First-principles data

Ag2Al2Te3S (C2) | r2SCAN+rVV10 | formation energy -0.50 eV/atom
In8Sb2AsP3 (Pm) | DFT-PBEsol | formation energy -0.04 eV/atom
BaMg2V2O8 (R-3) | DFT-r2SCAN | formation energy -2.96 eV/atom
ZrO(C2O4) (C2/c) | r2SCAN+rVV10 | formation energy -2.11 eV/atom
RhPt4Zn5 (P4/mmm) | DFT-r2SCAN | formation energy -0.58 eV/atom
VMn2Ga5 (I4/mmm) | DFT-r2SCAN | formation energy -0.17 eV/atom
Ba9Mg4H (I4/m) | DFT-r2SCAN | formation energy -0.09 eV/atom
Zn5S2Se3 (Imm2) | SOGGA | formation energy -0.68 eV/atom
ZnSnAsP (I212121) | r2SCAN+rVV10 | formation energy -0.25 eV/atom
BaZn2SiSn (I4mm) | SevenNet-0 (machine-learned potential) | formation energy -0.35 eV/atom
WNi2 (Immm) | DFT (LDA) (remark: doubtful: it includes the strain energy of another functional's geometry) | formation energy -0.12 eV/atom
AgGaSe2 (P42/m) | DFT-r2SCAN | formation energy -0.45 eV/atom [experimental value: AgGaSe2 (I-42d): formation enthalpy = -239.4 kJ/mol (298 K, EMF)]
Sr3Ag3Zn8 (Immm) | DFT-r2SCAN | formation energy -0.21 eV/atom
half-Heusler TiCoSb | DFT-r2SCAN | formation energy -0.66 eV/atom
Ti2MoNbC4 (P4mm) | r2SCAN+SOC | formation energy -0.71 eV/atom
ilmenite-type NiTiO3 | r2SCAN+rVV10 | formation energy -2.53 eV/atom [experimental value: formation enthalpy = -1202.4 kJ/mol (298 K)]